DFT results

At the r2SCAN level, NbO4Si (space group I-4m2, no. 119) shows a volume of 10.9 Å³/atom. According to r2SCAN+U, LiNpF6 (space group C2/m) has an energy above hull of 0.0 meV/atom and a density of 4.81 g/cm³. According to r2SCAN, P at the Si position (PSi) in amorphous Al25Si12.5O62.5 (mean over sites, Fermi level at the valence band's top, against black P and Si) (remark: the same calculation in HSE06 failed its lab check; a learned potential made the glass) has a formation energy (charge +1) of 0.20 eV, a formation energy (charge 0) of 4.13 eV and a formation energy (charge -1) of 6.50 eV. At the PBEsol level, wolframite-type MnMoO4 (space group P2/c) (on the lattice of MgMoO4) shows a largest spin moment on one atom of 4.142 μB.